{"formula": "Hf6Rh5Zn", "sg": "Immm", "xc": "r²SCAN", "electrons per atom (filled shells, Hf 5d)": 2.9, "band centre from the Fermi level (filled shells, Hf 5d) [eV]": -2.98, "electrons per atom (filled shells, Rh 4d)": 8.3, "band centre from the Fermi level (filled shells, Rh 4d) [eV]": -3.32, "electrons per atom (filled shells, Zn 3d)": 9.9, "band centre from the Fermi level (filled shells, Zn 3d) [eV]": -7.68}
{"formula": "Y3Mg3PdCuAu", "sg": "P-6", "xc": "r²SCAN", "states at the Fermi level per eV per atom of its element (Y 4d)": 1.23, "states at the Fermi level per eV per atom of its element (Pd 4d)": 0.12, "states at the Fermi level per eV per atom of its element (Cu 3d)": 0.082, "states at the Fermi level per eV per atom of its element (Au 5d)": 0.067}
{"formula": "gallium suboxide (Ga2O)", "sg": "P2_1/c", "xc": "r²SCAN", "volume [Å³ per atom]": 16.0}
{"formula": "Au5Sn2Sb2", "sg": "C2/m", "case": "(010) surface, 6.7 Å film", "xc": "HSE", "computed band gap [eV]": 0.00}
{"formula": "Y3ONS2", "sg": "C2/m", "case": "phosphorus dopant on a sulfur site, Wyckoff position 4i (0.36, 0, 0.53)", "xc": "DD-RSH-CAM", "transition level above valence band (+3/+2) [eV]": 1.01, "transition level below conduction band (+3/+2) [eV]": 2.79, "transition level above valence band (0/-1) [eV]": 1.60, "transition level below conduction band (0/-1) [eV]": 2.21}
{"formula": "Mn5O8", "sg": "C2/m", "xc": "r2SCAN+U", "mean electron effective mass [electron masses]": 2.00}
{"formula": "Y2CoAu", "sg": "P4/mmm", "xc": "r²SCAN", "volume [Å³ per atom]": 21.3}
{"formula": "LaMoO4Br", "sg": "Pc", "xc": "r²SCAN", "elastic constant (C11) [GPa]": 134, "elastic constant (C12) [GPa]": 30.2, "elastic constant (C13) [GPa]": 47.5, "elastic constant (C22) [GPa]": 101, "elastic constant (C23) [GPa]": 63.6, "elastic constant (C33) [GPa]": 116}
{"formula": "Y4N2S3", "sg": "C2/c", "xc": "r²SCAN", "mean Bader basin volume (Y) [Å³]": 14.5, "mean Bader basin volume (N) [Å³]": 17.1, "mean Bader basin volume (S) [Å³]": 29.0}
{"formula": "Zr5Co", "sg": "Cm", "xc": "r²SCAN", "mean spins with what they induce (Co) [μB]": 0.83}
{"formula": "(10-2)-oriented CuTi2O2(PO4)2 surface", "sg": "P2_1/c", "case": "outermost layer O, subsurface Ti", "xc": "r²SCAN", "surface energy [J/m²]": 0.85}
{"formula": "AuCuAl", "sg": "P3m1", "xc": "r2SCAN-L", "volume [Å³ per atom]": 14.9}
{"formula": "1T-HfS2", "sg": "P-3m1", "case": "W on Hf's site", "xc": "r2SCAN+rVV10 with HSE06 band edges", "zero phonon line (electron capture at charge +1) [eV]": 1.03, "relaxation energy (electron capture at charge +1) [eV]": 0.41, "mean phonon energy (electron capture at charge +1) [meV]": 29, "lower bound on the Huang Rhys factor (electron capture at charge +1)": 14.2, "classical barrier to nonradiative capture (electron capture at charge +1) [eV]": 0.24, "emission peak if radiative (electron capture at charge +1) [eV]": 0.62}
{"formula": "Sc3HfO4", "sg": "Cmmm", "xc": "r²SCAN", "formation energy [eV per atom]": -2.87}
{"formula": "spinel tricobalt tetraselenide", "sg": "Fd-3m", "xc": "GW (G0W0@r2SCAN)", "quasiparticle weight at valence top": 0.68, "quasiparticle weight at conduction bottom": 0.67}
{"formula": "Ti6C3ON2", "sg": "C2/m", "xc": "r²SCAN", "shear modulus [GPa]": 192, "Young's modulus [GPa]": 465, "Poisson ratio": 0.21, "density [g/cm³]": 5.16, "hydrostatic bulk modulus [GPa]": 268, "universal anisotropy index": 0.01}
{"formula": "plutonium triiodide (PuI3)", "case": "two-dimensional (2D) nanosheet", "xc": "r²SCAN", "computed band gap [eV]": 0.29}
{"formula": "cubic VH2(111)/trigonal GeO2(10-11)", "xc": "r2SCAN+rVV10", "shortest distance across [Å]": 1.76}
{"formula": "Cs3Sm2TbS6", "sg": "C2/m", "xc": "r2SCAN+rVV10", "hole mass (along b) [m_e]": 0.73, "hole mass (along a) [m_e]": 0.73, "hole mass (normal to the ab plane) [m_e]": 4.5}
{"formula": "RbTl2I3", "sg": "I4/mmm", "xc": "r2SCAN+SOC", "valence spin splitting [meV]": 0.00, "valence spin splitting coefficient α [eV Å]": 0.00, "conduction spin splitting [meV]": 0.00, "conduction spin splitting coefficient α [eV Å]": 0.00}
{"formula": "HoGeSi", "sg": "Cmcm", "xc": "r²SCAN", "density [g/cm³]": 7.20, "energy above competing phases [meV/atom]": 57, "states at Fermi level [per eV per atom]": 0.39}
{"formula": "amorphous S0.666Sb0.16Si0.1Te0.074", "xc": "r2SCAN+D3", "remark": "a learned potential made the glass; the network and its density may be an artifact of the potential", "formation energy [eV/atom]": -0.242}
{"formula": "Ba2MgGa2As4", "sg": "C2/m", "xc": "r2SCAN+rVV10", "remark": "without LO-TO splitting", "highest zone-center phonon frequency [cm⁻¹]": 273}
{"formula": "Ba2CuGa", "sg": "P2_1/m", "xc": "r²SCAN", "plasma frequency [eV]": 1.86, "rms Fermi velocity [×10⁵ m/s]": 2.76, "resistivity times mean free path [×10⁻¹⁶ Ω m²]": 42.9, "lowest plasma frequency [eV]": 1.34, "highest plasma frequency [eV]": 2.26, "resistivity times mean free path along best axis [×10⁻¹⁶ Ω m²]": 30.4}